Computed values

[r²SCAN+D3(BJ)] ZrSnSSe3 [Cm, no. 8]: unit cell volume = 306.0 Å³, number of formula units Z = 2
[r²SCAN+rVV10] GaMo4Te4Se4 [F-43m, no. 216]: volume of the conventional unit cell (Z = 4) = 1217 Å³, volume per atom = 23.40 Å³
[r²SCAN] Ti3FeAl3Ge2 [P-62m, no. 189]: volume of the unit cell = 136.7 Å³, number of atoms in the cell = 9
[HSE06+D3] Ge5Te6 [Pm, no. 6]: cell volume V = 318.2 Å³, number of atoms in the cell = 11, volume per atom = 28.93 Å³
[LDA] Hg2SeTe [P3m1, no. 156]: conventional cell volume = 122.3 Å³, number of formula units Z = 1, volume per atom = 30.58 Å³
[r²SCAN+SOC] dicesium uranyl tetrachloride (Cs2UO2Cl4) [C2/m, no. 12]: unit cell volume (18 atoms) = 533.4 Å³
[optPBE-vdW] TiPSe [Immm]: cell volume V = 204.6 Å³, number of formula units Z = 4
[PBEsol] CaLaPt4In2 [P-6m2, no. 187]: unit cell volume (Z = 1) = 164.7 Å³
[PET-OMat-S (machine-learned potential)] SrAlSi [Cmcm, no. 63]: cell volume V (12 atoms) = 279.7 Å³
[PET-OMat-S (machine-learned potential)] W4IrRh3 [Fmm2, no. 42]: conventional cell volume = 479.8 Å³, number of atoms in the cell = 32
[HSE12] AgCuZnSiSe4 [I-4, no. 82]: volume of the unit cell (Z = 2) = 365.9 Å³
[PBEsol] A15 Ta3Sn: cell volume = 145.7 Å³, number of atoms in the cell = 8
[PBE] Au2NiAg [F-43m, no. 216]: conventional cell volume = 260.3 Å³, number of atoms in the cell = 16, volume per atom = 16.27 Å³
[PBE] CO2 [P3121]: unit cell volume (9 atoms) = 66.09 Å³
[PBEsol] Sr3SnSe4 [Cmmm, no. 65]: unit-cell volume (16 atoms) = 467.4 Å³, volume per atom = 29.21 Å³
[r²SCAN] Ca2BiO4 [Pbam, no. 55]: conventional cell volume (Z = 2) = 200.2 Å³, volume per atom = 14.30 Å³
[HSEsol] BiIn15Te8Se16 [Cm]: conventional cell volume = 2754 Å³, number of atoms in the cell = 80
[PBE] rhombohedral BiFeO3 [R3c] (remark: not the ground state): volume of the conventional unit cell (hexagonal axes, 30 atoms) = 372.8 Å³
[r²SCAN] RbIrS2 [R-3m, no. 166]: cell volume (hexagonal axes) = 253.7 Å³, number of formula units Z = 3
[LDA] Al3BO6 [P21, no. 4]: volume of the unit cell = 161.0 Å³, number of atoms in the cell = 20
[r²SCAN] SrCo2NbN3 [P1]: conventional cell volume (28 atoms) = 354.5 Å³
[r²SCAN+U] Cu2Mn2O7 [C2/c, no. 15]: cell volume (44 atoms) = 540.8 Å³
[SevenNet-0 (machine-learned potential)] ZnZr2 [I4/mmm, no. 139]: unit cell volume = 125.6 Å³, number of atoms in the cell = 6
[PBEsol] Ba2Au2Zn [C2/m, no. 12]: cell volume V = 573.2 Å³, number of atoms in the cell = 20
[r²SCANh] lithium manganese(III) oxide (LiMnO2) [I41/a, no. 88]: unit cell volume = 289.6 Å³, number of formula units Z = 8
[PET-MAD-S 1.6 (machine-learned potential)] BaCaCdSb2 [Cmc21, no. 36]: conventional cell volume (20 atoms) = 664.4 Å³
[r²SCAN+rVV10] C10H10Br2N6O2Zn [P21/m, no. 11]: volume of the conventional unit cell (Z = 2) = 690.7 Å³, volume per atom = 11.14 Å³
[MACE-MPA-0 (machine-learned potential)] SnSrTi2O6 [Fm-3m, no. 225]: cell volume V = 491.3 Å³, number of atoms in the cell = 40
[r²SCAN] BiNb3O9 [P21/m, no. 11]: volume of the conventional unit cell = 334.4 Å³, number of atoms in the cell = 26, volume per atom = 12.86 Å³
[r²SCAN] LuGa2 [Cmmm]: unit cell volume (Z = 4) = 232.4 Å³
[r²SCAN] LiTl2TiCl6 [P-3m1, no. 164]: volume of the conventional unit cell = 254.0 Å³, number of atoms in the cell = 10
[HSEsol] PdIn [Pm-3m, no. 221]: conventional cell volume = 33.82 Å³, number of atoms in the cell = 2